Simulation summary

Y3CuGeSe7 (P63), Se vacancy, site 6c at 0.09 0.57 0.75
functional: r2SCAN with HSE06 band edges
remark: further charges may be stable
(2+/0) level relative to the valence band maximum: 0.58 eV
(2+/0) level's depth below the conduction band minimum: 1.48 eV

monoclinic gallium oxide, S_O-Li_Ga complex
functional: PBE0
(2+/0) level relative to the valence band maximum: 2.83 eV
(0/2-) level relative to the valence band maximum: 2.92 eV

AlN (aluminum nitride), Va_Al-Be_Al complex
functional: HSE06 hybrid DFT
remark: Be_Al–v_Al(-4) may not be converged; Be_Al–v_Al can rearrange into a lower defect
(3-/4-) level relative to the valence band maximum: 3.77 eV
(3-/4-) level's depth below the conduction band minimum: 1.83 eV

TbErAg2Se4 (Cmm2), Se vacancy, site 4e at 0 0.3 0.28
functional: DD-RSH-CAM
remark: further charges may be stable; 4f levels left out
(2+/0) level relative to the valence band maximum: 0.97 eV
(2+/0) level's depth below the conduction band minimum: 1.09 eV

BaGeSi3O9 (P-6c2), N on O's site, site 6k at 0.41 0.26 0.25
functional: DD-RSH-CAM
(0/-) level relative to the valence band maximum: 4.17 eV
(0/-) level's depth below the conduction band minimum: 4.27 eV

monoclinic hafnium oxide, Lu_Hf-Ba_Hf complex
functional: r2SCAN meta-GGA
remark: the host may rearrange around Ba_Hf–Lu_Hf(-1)
(-/3-) level relative to the valence band maximum: 1.10 eV

ordered Ga₀.₂₅Al₀.₇₅N (P4̄3m), N_Ga center
functional: HSE06 hybrid DFT
(-/2-) level relative to the valence band maximum: 4.35 eV
(-/2-) level's depth below the conduction band minimum: 0.28 eV

Ga₅As₃S₃ (Pmm2), Va_Ga center, Wyckoff position 1a (0, 0, 0)
functional: HSE06 hybrid DFT
(2-/3-) level relative to the valence band maximum: 1.22 eV
(2-/3-) level's depth below the conduction band minimum: 0.49 eV

amorphous Al2SiO5, holes trapped by the film itself, mean over sites
functional: r2SCAN meta-GGA
remark: the same calculation in HSE06 failed its lab check; a learned potential made the glass
(2+/+) level relative to the valence band maximum: -0.92 eV
(+/0) level relative to the valence band maximum: -0.17 eV
(2+/0) level relative to the valence band maximum: -0.54 eV

C₈H₈O₂ (P2₁/c), F_O center, 4e Wyckoff site, (x, y, z) = (0.11, 0.05, 0.87)
functional: HSE06 hybrid DFT
(+/-) level relative to the valence band maximum: 1.96 eV
(+/-) level's depth below the conduction band minimum: 1.73 eV

zinc silicate-III (Pnma), Li_Zn center
functional: DD-RSH-CAM
remark: further charges may be stable
(0/-) level relative to the valence band maximum: 2.50 eV
(0/-) level's depth below the conduction band minimum: 4.56 eV

SrAg2SiS4 (I222), Sr vacancy
functional: HSE06 hybrid DFT
(0/-) level relative to the valence band maximum: 0.04 eV
(0/-) level's depth below the conduction band minimum: 1.67 eV
(-/2-) level relative to the valence band maximum: 0.16 eV
(-/2-) level's depth below the conduction band minimum: 1.55 eV

ordered Cd₀.₅Zn₀.₅Se (R3m), Li_Cd center
functional: HSE06 hybrid DFT
(0/-) level relative to the valence band maximum: 0.09 eV
(0/-) level's depth below the conduction band minimum: 1.64 eV

Be2Sn2As3P (C2), Al on Sn's site
functional: r2SCAN with HSE06 band edges
(0/-) level relative to the valence band maximum: 0.03 eV
(0/-) level's depth below the conduction band minimum: 1.33 eV

AgSnO(PO₄) (C2/c), Va_Ag center
functional: r2SCAN with HSE06 band edges
remark: further charges may be stable
(0/-) level relative to the valence band maximum: 1.28 eV
(0/-) level's depth below the conduction band minimum: 1.91 eV

Ba₂GeTe₂Se₂ (P2₁/m), Sb_Ge center
functional: DD-RSH-CAM
(+/0) level relative to the valence band maximum: 0.92 eV
(+/0) level's depth below the conduction band minimum: 1.01 eV
(0/-) level relative to the valence band maximum: 1.19 eV
(0/-) level's depth below the conduction band minimum: 0.74 eV

InAs (indium arsenide), Te_As center
functional: DD-RSH-CAM
(+/0) level relative to the valence band maximum: 0.47 eV
(+/0) level's depth below the conduction band minimum: 0.00 eV

CaZn(CO3)2 (R-3), Li on Zn's site
functional: r2SCAN with HSE06 band edges
remark: further charges may be stable
(0/-) level relative to the valence band maximum: 1.45 eV
(0/-) level's depth below the conduction band minimum: 4.73 eV

AgAlTeSe (I2₁2₁2₁), N_Te center
functional: r2SCAN+rVV10 with HSE06 band edges
(0/-) level relative to the valence band maximum: 0.10 eV
(0/-) level's depth below the conduction band minimum: 1.97 eV

bixbyite In2O3 (Ia-3), Mo on In's site next to Zr on In's site
functional: HSE06 hybrid DFT
(4+/3+) level relative to the valence band maximum: 1.32 eV
(4+/3+) level's depth below the conduction band minimum: 1.28 eV
(3+/2+) level relative to the valence band maximum: 1.99 eV
(3+/2+) level's depth below the conduction band minimum: 0.61 eV

Li₄GeO₄ (lithium orthogermanate) (Cmcm), Cl_O center, 8f site at (0, 0.2, 0.51)
functional: HSE06 hybrid DFT
remark: further charges may be stable
(+/-) level relative to the valence band maximum: 4.48 eV
(+/-) level's depth below the conduction band minimum: 1.71 eV

ordered inverse spinel magnesium orthotitanate, Oᵢ center
functional: HSE06 hybrid DFT
remark: further charges may be stable
(+/0) level relative to the valence band maximum: 1.41 eV
(+/0) level's depth below the conduction band minimum: 3.82 eV
(0/2-) level relative to the valence band maximum: 3.64 eV
(0/2-) level's depth below the conduction band minimum: 1.59 eV

ordered Ge₀.₂₅Si₀.₇₅O₂ (P3₂21), vanadium-on-Ge substitution
functional: r2SCAN with HSE06 band edges
(+/0) level relative to the valence band maximum: 3.38 eV
(+/0) level's depth below the conduction band minimum: 3.59 eV
(0/-) level relative to the valence band maximum: 5.11 eV
(0/-) level's depth below the conduction band minimum: 1.86 eV

Sr₂Sn (Pnma), Hᵢ center
functional: r2SCAN with HSE06 band edges
remark: further charges may be stable
(+/-) level relative to the valence band maximum: 0.05 eV
(+/-) level's depth below the conduction band minimum: 0.54 eV